| crystal | symmetry | method | conventional cell volume (Z = 2) [Å³] | volume per atom [Å³] |
|---|---|---|---|---|
| PdCoZr4 | I422 | EAM (force field) | 237.5 | 19.79 |